C5H13NO in P21/c / r2SCAN+rVV10 / O-site V_zz -11.1 ×10²¹ V/m² / O quadrupolar asymmetry parameter η_Q 0.93 / modulus of the oxygen nuclear quadrupole coupling e²Qq/h 6.88 MHz / highest ν_NQR(O) 1.84 MHz / N-site V_zz -8.28 ×10²¹ V/m² / N quadrupolar asymmetry parameter η_Q 0.28
CuFeCrO4 in P4122 / r2SCAN+U / Cu-site V_zz -22.7 ×10²¹ V/m² / Cu quadrupolar asymmetry parameter η_Q 0.05 / modulus of the copper nuclear quadrupole coupling e²Qq/h 121 MHz / highest ν_NQR(Cu) 60.3 MHz / Fe-site V_zz -2.41 ×10²¹ V/m² / Fe quadrupolar asymmetry parameter η_Q 0.64
WRu3 in P63/mmc / r2SCAN / W-site V_zz -7.41 ×10²¹ V/m² / W quadrupolar asymmetry parameter η_Q 0.00 / Ru-site V_zz -2.33 ×10²¹ V/m² / Ru quadrupolar asymmetry parameter η_Q 0.41 / modulus of the ruthenium nuclear quadrupole coupling e²Qq/h 25.9 MHz / highest ν_NQR(Ru) 7.53 MHz
CoMgY2 in P4/mmm / r2SCAN / Y-site V_zz 1.13 ×10²¹ V/m² / Y quadrupolar asymmetry parameter η_Q 0.00 / Mg-site V_zz -0.83 ×10²¹ V/m² / Mg quadrupolar asymmetry parameter η_Q 0.00 / modulus of the magnesium nuclear quadrupole coupling e²Qq/h 4.02 MHz / highest ν_NQR(Mg) 1.20 MHz
Ni3Fe in P4/mmm / r2SCAN / Fe-site V_zz 2.81 ×10²¹ V/m² / Fe quadrupolar asymmetry parameter η_Q 0.00
Al3RhYLa2Si2 in Amm2 / r2SCAN / La-site V_zz -5.35 ×10²¹ V/m² / La quadrupolar asymmetry parameter η_Q 0.62 / modulus of the lanthanum nuclear quadrupole coupling e²Qq/h 26.6 MHz / highest ν_NQR(La) 5.48 MHz / Y-site V_zz 1.07 ×10²¹ V/m² / Y quadrupolar asymmetry parameter η_Q 0.83
PtZn3Sm4Ba4O15 in P63mc / r2SCAN / Zn-site V_zz 9.94 ×10²¹ V/m² / Zn quadrupolar asymmetry parameter η_Q 0.04 / modulus of the zinc nuclear quadrupole coupling e²Qq/h 29.3 MHz / highest ν_NQR(Zn) 8.79 MHz
Pt2NiFe in P4/mmm / r2SCAN / Fe-site V_zz 2.02 ×10²¹ V/m² / Fe quadrupolar asymmetry parameter η_Q 0.00 / Ni quadrupolar asymmetry parameter η_Q 0.00